Simulation summary

We ran HSE06 on Mn2Sr3O6 [#167] and found that its maximum absolute site-projected moment within Mn spheres is 4.21 μ_B. When Pt4SnS10 [#12] is calculated with r2SCAN+D3(BJ), the formation energy from the elements is -0.5 eV per atom. We ran r2SCAN+rVV10 on the PdBi2/monolayer α-In2Se3 (tetrahedral In down) junction and found that its unrelaxed separation energy per unit area is 0.321 J m⁻², its interlayer spacing at the contact is 3.37 angstrom, its contact work function is 3.83 eV and its sheet-induced vacuum level shift is 1.67 eV. We ran r2SCAN+U on VNbO4 [#15] and found that its average Bader charge of Nb is 2.87 e, its average Bader charge of V is 1.99 e and its average Bader charge of O is -1.21 e.